r2SCAN+rVV10 predicts that Cr2SnTe5 (P21/m) has a ΔH_f of -0.32 eV/atom.

DFT (PBEsol) predicts that LuAlNb₂O₈ (Cm) has an electron effective mass of 1.22 m₀.

r2SCAN shifted to the HSE06 gap predicts that NaSb₃O₄Br₂ (Amm2) has a calculated E_onset − E_g of 1.02 eV, a photon energy hν at the 10 per micron onset of direct absorption of 3.69 eV, an α at 589 nm (direct transitions only) of 0.00 per μm and an ideal solar cell efficiency for a 0.5 μm thick absorber with direct absorption only of 0.9 %.

rMS-RPBEl predicts that LuNbO₄ (Cmc2₁) has an electron effective mass of 1.50 m₀.

r2SCAN+rVV10 shifted to the HSE06 gap gives C₂H₈AsNO₆ (P2₁/c) a RI (long-wavelength limit) of 1.60, an electronic dielectric constant of 2.55, an index of refraction at 589 nm of 1.61, a long-wavelength birefringence of 0.048, a birefringence Δn at 589 nm of 0.051 and an Abbe number V_d of 64.

r2SCAN meta-GGA predicts that TiOs₇B₁₆ (P6̄m2) (spin polarization neglected) has a ρ_calc of 11.95 g/cm3, an energy of cohesion of 6.95 eV/atom and a N(E_F) of 0.254 per eV per atom.

r2SCAN meta-GGA predicts that CrPd6Au (P4/mmm) has an electric field gradient V_zz at Cr of 1.84 ×10²¹ V/m², a η_Q(Cr) of 0.00, a size of the Cr NMR quadrupolar coupling C_Q of 6.67 MHz and a highest-frequency Cr NQR line of 3.33 MHz.

HSE06 hybrid DFT gives MgCd₂O₃ (Cmc2₁) an electronic dielectric constant of 3.80, a refractive index (RI) of 1.95, a refractive index anisotropy (Δn) of 0.021, a normal-incidence reflectivity from ε_∞ of 0.103 and an α_e of 10.1 Å³ per formula unit.

HSE06 + spin-orbit coupling predicts that holes in K₂PtC₂ (P3̄m1) has a thermoelectric power at 900 K and a carrier density of 1e+18 cm⁻³ of 738 uV/K, a thermoelectric power at 900 K and a carrier density of 1e+19 cm⁻³ of 552 uV/K, a thermoelectric power at 900 K and a carrier density of 1e+20 cm⁻³ of 353 uV/K and a thermoelectric power at 900 K and a carrier density of 1e+21 cm⁻³ of 148 uV/K.

DFT (PBEsol) gives YLuNi2Sb2 (P-4m2) (1 + 1 superlattice) a ΔH_f of -0.92 eV/atom.

r2SCAN meta-GGA gives Nb3Be3Ga2 (Cmcm) an interband part of Im ε(ω) at a photon energy of 3 eV of 14 and an interband part of Im ε(ω) at a photon energy of 5 eV of 13.

B3LYP gives Cs2NaAlF6 (Fm-3m) a calculated smallest direct gap of 9.098 eV.

r2SCAN meta-GGA predicts that La₂RhAuZn (P2₁/m) has a Rh–Zn nearest-neighbor distance of 2.55 angstrom, an Au–Zn nearest-neighbor distance of 2.73 angstrom and a La–Rh nearest-neighbor distance of 2.85 angstrom.

r2SCAN+rVV10 predicts that amorphous Al₂O₃–MgO (51.5 mol% Al₂O₃, 48.5 mol% MgO) (remark: a learned potential made the glass) has a κ_min (Cahill-Pohl, 300 K) of 1.4 W/(m·K), a high-temperature k_min from the Cahill model of 1.9 W/(m·K), a v_L of 7.83 km/s and a transverse sound velocity of 4.33 km/s.

r2SCAN meta-GGA gives CaLaPd₆ (P6̄m2) an electric field gradient V_zz at Ca of -0.02 ×10²¹ V/m², an electric field gradient V_zz at La of 2.27 ×10²¹ V/m², a η_Q(La) of 0.00, a size of the La NMR quadrupolar coupling C_Q of 11.3 MHz and a highest-frequency La NQR line of 2.43 MHz.

HSE06 hybrid DFT predicts that MgMn₄O₈ (R3̄m) has a max abs(m) in Mn atomic spheres of 4.17 μ_B.

DFT (PBEsol) gives CaAg₂GeS₄ (I222) (-0.75% uniaxial deformation along [100]) a minimum optical phonon frequency ω_min at the Γ point (imaginary modes negative) of 44.17 cm-1.

r2SCAN meta-GGA gives CsH₂F₃ (P2₁2₁2₁) a Bader volume averaged over Cs sites of 36.3 Å³, a Bader volume averaged over H sites of 0.9 Å³ and a Bader volume averaged over F sites of 18.7 Å³.

DFT-LDA predicts that AuCuZn₂ (Pmmn) ((001) in-plane biaxial strain of -2.4%) has a density of states within about 0.2 eV of the Fermi energy of 0.287 states/eV per atom.

r2SCAN with HSE06 band edges predicts that a Nb monovacancy in Sr₄AlNbO₈ (P2₁/c) (remark: further charges may be stable) has a (3+/2+) defect level above the top of the valence band of 0.44 eV, a (3+/2+) defect level below the bottom of the conduction band of 4.16 eV, a (2+/1+) defect level above the top of the valence band of 0.83 eV, a (2+/1+) defect level below the bottom of the conduction band of 3.77 eV, a (1+/0) defect level above the top of the valence band of 1.01 eV and a (1+/0) defect level below the bottom of the conduction band of 3.59 eV.

r2SCAN meta-GGA predicts that NbCoZn (P6̄2m) has a Bader volume averaged over Nb sites of 14.3 Å³, a Bader volume averaged over Co sites of 14.2 Å³ and a Bader volume averaged over Zn sites of 13.2 Å³.

r2SCAN meta-GGA predicts that VIr5 (Cmmm) has a plasma frequency ω_p of 5.82 eV, an RMS Fermi velocity of 5.70 ×10⁵ m/s, an interconnect figure of merit ρλ of 9.12 ×10⁻¹⁶ Ω m², a minimum unscreened plasma frequency of 4.44 eV, a maximum Drude plasma frequency of 6.68 eV and a product of bulk resistivity and mean free path (ρ_0λ) along the optimal axis of 7.21 ×10⁻¹⁶ Ω m².

r2SCAN meta-GGA gives Rb3Pt2O4 (Cmcm) an electric field gradient V_zz at O of -7.15 ×10²¹ V/m², a η_Q(O) of 0.82, a size of the O NMR quadrupolar coupling C_Q of 4.43 MHz and a highest-frequency O NQR line of 1.21 MHz.

mBJ gives LaY2Sc3O9 (Cm) an electron effective mass of 1.44 m₀.